First-principles data

We ran PBE+D3 on SiO2 (silica) [P6222] and found that its conventional cell volume is 125.2 Å³ and its number of atoms in the cell is 9. When ZnRhF6 [R-3] is calculated with CHGNet 0.3.0 (machine-learned potential), the volume of the conventional unit cell (hexagonal axes) is 312.8 Å³ and the number of formula units Z is 3. We ran r2SCAN on Ru6Ga5Ge [P-3m1] and found that its conventional cell volume is 161.9 Å³, its number of atoms in the cell is 12 and its volume per atom is 13.49 Å³. We ran r2SCAN+D3(BJ) on SrPtTeO6 [P312] and found that its volume of the unit cell is 126.6 Å³ and its number of formula units Z is 1. We ran MACE-MPA-0 (machine-learned potential) on baddeleyite titanium dioxide and found that its volume of the conventional unit cell (Z = 4) is 119.6 Å³. When RhCoHgAl [F-43m] is calculated with MACE-MPA-0 (machine-learned potential), the cell volume V is 238.8 Å³ and the number of formula units Z is 4. When rock-salt GeS [Fm-3m] is calculated with SCAN, the unit cell volume is 156.2 Å³, the number of atoms in the cell is 8 and the volume per atom is 19.53 Å³. We ran r2SCAN+D3(BJ) on SnGe5P6 [Cm] and found that its unit cell volume (24 atoms) is 539.0 Å³.